Ba4Ti3O10 in Fmm2, interstitial Li
functional: the study of a defect (r²SCAN, against HSE06's band edges, with one trapped carrier's self-interaction removed)
ΔEf of the defect at midgap under optimal growth conditions for its formation: -0.17 eV
interstitial E_f at EF = Eg/2 (elemental chemical potential): -0.58 eV